DFT results

With r²SCAN, we obtain for Ca2TeO5 (space group C2/c, #15) an electronic dielectric constant of 3.45, an ionic contribution to the dielectric constant of 7.55, a refractive index n of 1.86, a birefringence magnitude of 0.034, a below-gap reflectance of 0.090 and an electronic polarizability of 11.4 Å³ per formula unit.
Calculations on YIn2S3 (space group P-3m1, #164) with r²SCAN yield a N(E) within ~0.2 eV of E_F of 0.372 states/eV per atom, a polycrystalline shear modulus in the Voigt-Reuss-Hill approximation of 21.03 GPa, a VRH Young's modulus of 55.11 GPa, an elastic modulus C11 of 81.03 GPa, an elastic modulus C12 of 28.01 GPa and an elastic modulus C13 of 33.85 GPa.